| crystal | space group | case | functional | remark | result |
|---|---|---|---|---|---|
| AuAgSbTe3 | #11 | - | r²SCAN+rVV10 | - | states at Fermi level with spin-orbit coupling 0.38 per eV per atom |
| ScMg2N | #166 | - | PET-OMat-S (machine-learned potential) | without LO-TO splitting | highest zone-center phonon frequency 458 cm-1 |
| Nb2Si | P-62m | - | PET-OMAD-S (machine-learned potential) | - | volume 16.2 Å³/atom |
| BSe (boron monoselenide) | #164 | - | r²SCAN + SOC | - | valence spin splitting 0.00 meV; valence spin splitting coefficient α 0.00 eV Å; conduction spin splitting 0.00 meV; conduction spin splitting coefficient α 0.00 eV Å |
| B4 zinc oxide | - | O 1s core-level photoemission | HSE06 | - | binding energy from the valence band top 527.37 eV |
| Pd6Ti3CaSr2Sb6(10-12) surface | #156 | - | r2SCAN | - | surface energy 1.05 J/m2 |
| SrSb4O6Br2 | #139 | - | HSE06+D3 | - | lattice constant a 3.780 Å; lattice constant c 32.62 Å; density 5.917 g/cm³; mean distance to the nearest neighbour 2.321 Å; shortest distance from Br to its first shell of neighbours 3.086 Å; longest distance from Br to its first shell of neighbours 4.179 Å |
| AlTi3Ni3Ru | #160 | - | r2SCAN | - | density 6.848 g/cm³; mean distance to the nearest neighbour 2.462 Å; lattice constant a 4.209 Å; lattice constant c 21.23 Å; mean distance from the Ti site to its 14 nearest neighbours 2.779 Å |